Calculated properties

According to r²SCAN, AgSO₃ (P2₁/c) has an E_hull of 62 meV/atom, a crystal binding energy relative to isolated atoms of 3.83 eV/atom and a mass density of 4.10 g cm⁻³. At the r²SCAN+rVV10 level, francium cadmium selenide (Fr₂CdSe₂) (Ibam) shows an E_hull of 0.0 meV/atom, a mass density of 6.05 g cm⁻³ and a heat of formation with spin-orbit effects included of -1.175 eV/atom. According to r²SCAN+U, nickel vanadium oxide (Ni₂V₄O₉) (Cc) has an E_hull of 29 meV/atom and a mass density of 5.22 g cm⁻³. According to r²SCAN+rVV10, CaC₈O₄F₄·4H₂O (P2₁/m) has an E_hull of 215 meV/atom, a crystal binding energy relative to isolated atoms of 4.92 eV/atom and a mass density of 2.18 g cm⁻³. At the r²SCAN level, SrMg₃(P₂O₇)₂ (P2₁/c) shows an E_hull of 0.0 meV/atom, a crystal binding energy relative to isolated atoms of 5.58 eV/atom and a mass density of 3.34 g cm⁻³. According to r²SCAN+rVV10, C12H14CoN4O6S2 (P21/c) has an E_hull of 316 meV/atom, a crystal binding energy relative to isolated atoms of 4.71 eV/atom and a mass density of 1.68 g cm⁻³. At the r²SCAN level, TlZnP₃O₉ (Pbcm) shows an E_hull of 0.0 meV/atom, a crystal binding energy relative to isolated atoms of 4.95 eV/atom, a mass density of 4.22 g cm⁻³ and a heat of formation with spin-orbit effects included of -2.128 eV/atom. At the r²SCAN+rVV10 level, hafnium iodide (HfI₄) (C2/c) shows an E_hull of 0.0 meV/atom, a crystal binding energy relative to isolated atoms of 3.52 eV/atom, a mass density of 5.65 g cm⁻³ and a heat of formation with spin-orbit effects included of -1.009 eV/atom. Experiment gives it a cohesive energy of 3.18 eV per atom (heats of formation), a density of 5.6 g/cm³ and a formation enthalpy of -493.7 kJ/mol (298.15 K). At the r²SCAN+rVV10 level, francium silver protactinium selenide (FrAgPaSe₃) (Cmcm) shows an E_hull of 5 meV/atom, a mass density of 7.09 g cm⁻³ and a heat of formation with spin-orbit effects included of -1.337 eV/atom. At the r²SCAN+rVV10 level, ordered InBr₀.₂₅Cl₀.₇₅ (Pmn2₁) shows an E_hull of 31 meV/atom, a crystal binding energy relative to isolated atoms of 2.91 eV/atom and a mass density of 4.43 g cm⁻³. According to r²SCAN+rVV10, SrThP₂S₈ (P4₂/mbc) has an E_hull of 0.0 meV/atom, a crystal binding energy relative to isolated atoms of 4.58 eV/atom, a mass density of 3.57 g cm⁻³ and a heat of formation with spin-orbit effects included of -1.244 eV/atom. At the r²SCAN level, Sr₂AgO₂F (R3̄m) shows an E_hull of 84 meV/atom, a crystal binding energy relative to isolated atoms of 4.70 eV/atom and a mass density of 4.81 g cm⁻³. At the r²SCAN+U level, radium strontium manganese oxide (RaSrMn₂O₆) (P6₃/mmc) shows an E_hull of 31 meV/atom, a mass density of 6.86 g cm⁻³ and a heat of formation with spin-orbit effects included of -2.487 eV/atom. At the r²SCAN level, zirconium tungsten molybdenum oxide (ZrWMoO₈) (R3) shows an E_hull of 20 meV/atom, a crystal binding energy relative to isolated atoms of 6.42 eV/atom, a mass density of 5.01 g cm⁻³ and a heat of formation with spin-orbit effects included of -2.594 eV/atom. At the r²SCAN+rVV10 level, AuScSnSe3 (Pnma) shows an E_hull of 46 meV/atom, a crystal binding energy relative to isolated atoms of 4.23 eV/atom, a mass density of 6.76 g cm⁻³ and a heat of formation with spin-orbit effects included of -0.960 eV/atom. According to r²SCAN+U, manganese gallium oxide (MnGa₂O₄) (Imma) has an E_hull of 66 meV/atom and a mass density of 5.74 g cm⁻³. According to r²SCAN, Ba₂TiO₃(TeO₃) (R3) has an E_hull of 102 meV/atom, a crystal binding energy relative to isolated atoms of 5.46 eV/atom, a mass density of 5.97 g cm⁻³ and a heat of formation with spin-orbit effects included of -2.644 eV/atom. At the r²SCAN level, Rb₃Ag₂HAs₄O₁₄ (P1̄) shows an E_hull of 5 meV/atom, a crystal binding energy relative to isolated atoms of 3.91 eV/atom and a mass density of 4.14 g cm⁻³. According to r²SCAN+U+rVV10, sodium tungsten chloride (NaWCl₆) (C2/c) has an E_hull of 17 meV/atom and a mass density of 3.43 g cm⁻³. According to r²SCAN+rVV10, C₆H₄CdN₂O₄S₃ (P2₁2₁2₁) has an E_hull of 262 meV/atom, a crystal binding energy relative to isolated atoms of 4.73 eV/atom and a mass density of 2.59 g cm⁻³. According to r²SCAN+U+rVV10, VHI₄ (C2/c) has an E_hull of 62 meV/atom, a mass density of 4.16 g cm⁻³ and a heat of formation with spin-orbit effects included of -0.314 eV/atom. According to r²SCAN+rVV10, Ba₃Bi₂Te₂S₄ (R3̄m) has an E_hull of 29 meV/atom, a crystal binding energy relative to isolated atoms of 4.11 eV/atom, a mass density of 5.67 g cm⁻³ and a heat of formation with spin-orbit effects included of -1.428 eV/atom. According to r²SCAN+U, potassium barium plutonium oxide (KBa₂PuO₆) (P2₁/c) has an E_hull of 0.0 meV/atom and a mass density of 6.14 g cm⁻³. According to r²SCAN, intermetallic La₈IrCu₂ (C2/m) has an E_hull of 44 meV/atom, a crystal binding energy relative to isolated atoms of 4.43 eV/atom, a mass density of 6.69 g cm⁻³ and a heat of formation with spin-orbit effects included of -0.206 eV/atom.